Compound; Symmetry; Case; Theory; Remark; Result
Sr2Mo3O8; P6_3mc; -; r2SCAN+U; -; "BTE-calculated LTC along the a axis at 300 K using r2SCAN+U 3.02 W m-1 K-1; b-axis lattice thermal conductivity κ_l at T = 300 K from Boltzmann transport theory at the r²SCAN+U level 3.02 W m-1 K-1; c-axis lattice thermal conductivity at 300 K from the Boltzmann transport equation with r2SCAN+U 4.18 W m-1 K-1; maximum directional κ_L at 300 K from the r2SCAN+U phonon Boltzmann transport equation 4.18 W m-1 K-1; Λ_50 (r2SCAN+U phonon BTE, 300 K) 21.3 nm; κ_l,avg (300 K, isotopically pure, BTE, r²SCAN+U) 3.44 W m-1 K-1"
4H-AlN; -; titanium atom occupying an aluminum lattice site, Wyck. 2a, frac. coords. 0 0 0; r2SCAN with HSE06 band edges; -; full width at half maximum of the emission band at 300 K for hole capture at charge 0 0.64 eV
Ir2PdMg3; Cmmm; -; SevenNet-0 (machine-learned potential); -; ΔH_f -0.45 eV/atom
PuGaSb2; C222_1; -; r2SCAN; the crystal is unstable; −ΔE for reaction with Mg(s) 0.69 eV per Mg atom
Y2Ni4AuAs3; P-4m2; -; r2SCAN; -; ρλ along the worst axis 25.7 ×10⁻¹⁶ Ω m²
TiRuAl2; Fm-3m; -; PET-OMat-S (machine-learned potential); -; volume 14.7 Å3/atom
Ti7TaN8; Fm-3m; at T = 300 K; r2SCAN; -; "cubic anharmonic force as a percentage of the harmonic force at classical thermal displacements 14; 4ph percentage of the scattering rate of heat-carrying modes 21"
LaCeSe2F2; P4mm; -; r2SCAN; -; "energy above the ground-state hull 4 meV/atom; energy of cohesion 5.74 eV/atom; D_calc 6.46 g/cm³"